Computed values

Within DFT-PBEsol, FeNi4Pt2Ti (space group Pmmm) (remark: another spin order may be lower) is found to have a total magnetic moment per formula unit of 5.01 μB.

Within DFT-HSE06, BaRhF6 (barium hexafluororhodate(IV)) (space group R-3m) is found to have a total magnetic moment of 1.00 μB per formula unit.

KTiF2Br2 (space group P4/mmm) was studied in BLYP (remark: another spin order may be lower), where its magnetic moment equals 1.00 μB per formula unit.

Ga5P3Te3 (space group Pc) was studied in DFT-HSE06, where its magnetic moment equals 0.00 μB per formula unit.

CrAg5 (space group C2/m) was studied in PBEsol+SOC, where its magnetic moment equals 0.00 μB per formula unit.

CoTaO3 (space group R-3) was studied in DFT (LDA) (remark: another spin order may be lower), where its total magnetic moment per formula unit equals 2.0 μB.

Within DFT-r2SCAN, AgS8V4 (space group Cm) is found to have a magnetic moment of 5.00 μB per formula unit.

Within DFT-r2SCAN, CuMnMo2O8 (space group P-1) (remark: another spin order may be lower) is found to have a total magnetic moment of 4.00 μB per formula unit.

Bi2F8Hg4O2Ta (space group Pc) was studied in r²SCAN+rVV10, where its total magnetic moment equals 0.00 μB per formula unit.

Within WC, TmPtSb (space group F-43m) (remark: other calculations of this phase find no net moment) is found to have a total magnetic moment of 1.57 μB per formula unit.

Si5Te6 (space group R-3m) was studied in r²SCAN+D4, where its total spin moment equals 0.00 μB/formula unit.

Within DFT-r2SCAN, Sc2RhO5 (space group P-3c1) (remark: the magnetic order is undecided) is found to have a total magnetic moment of 1.00 μB per formula unit.

Within AM05, FeNi5Pd2 (space group I4/mmm) is found to have a magnetic moment of 6.55 μB per formula unit.

Within PBEsol+SOC, NiSiV (space group P-62m) (remark: not the ground state) is found to have a net moment per formula unit of 0.91 μB.

Within HISS, MnRu2 (space group P-3m1) (remark: not the ground state) is found to have a net magnetic moment of 3.28 μB per formula unit.

NaLi2P (space group Pmmn) was studied in DFT-r2SCAN, where its total spin moment per formula unit equals 0.00 μB.

Hf5GaTe2 (space group I4/mcm) was studied in r²SCAN+rVV10, where its total spin moment equals 0.00 μB/formula unit.

Within DFT-r2SCAN, Ga12MgRu4 (space group Amm2) is found to have a total spin moment of 0.00 μB/formula unit.

Mn3RuTe8 (space group R-3) was studied in DFT-PBEsol (remark: another spin order may be lower), where its total spin moment equals 3.31 μB/formula unit.

Within r²SCAN+rVV10, Br10NaPu4 (space group I4/m) is found to have a total magnetic moment of 23.00 μB/formula unit.

Within optB86b-vdW, CaPdCoP2 (space group I-4m2) is found to have a magnetic moment of 0.00 μB per formula unit.

Ga3LaO7Sr (space group Cmm2) was studied in DFT-r2SCAN, where its net magnetic moment equals 0.00 μB per formula unit.

CoO3Sr2 (space group Immm) was studied in DFT-r2SCAN (remark: other calculations of this phase find no net moment), where its total magnetic moment per formula unit equals 1.49 μB.

Within DFT-r2SCAN, CeB4 (space group P4/mbm) is found to have a magnetic moment per formula unit of 0.00 μB.